WRu3 in P63/mmc was studied in DFT-r2SCAN, where its atomic volume equals 14 Å3/atom.